DFT results

Formula & Symmetry & Method & Volume of the unit cell (Z = 3) [Å³] & Volume per atom [Å³] \\
\hline
VTaC$_{2}$ & P$\bar{6}$ & r2SCAN+rVV10 & 130.6 & 10.88 \\